DFT results

Crystal, Symmetry, Functional, Result
elpasolite Cs2NaScF6, "Fm-3m, cubic", HSE06 hybrid DFT, volume of the unit cell (40 atoms) 706.8 Å³; volume per atom 17.67 Å³
LiBaH3, "Pm-3m, cubic", DFT (PBEsol), unit cell volume (5 atoms) 60.90 Å³
Sb4SSe5, "C2/m, monoclinic", PET-OMAD-S (machine-learned potential), unit cell volume 543.2 Å³; number of formula units Z 2
La3Au2, "R-3c, rhombohedral", r2SCAN+SOC, volume of the unit cell (hexagonal axes) 893.1 Å³; number of atoms in the cell 30; volume per atom 29.77 Å³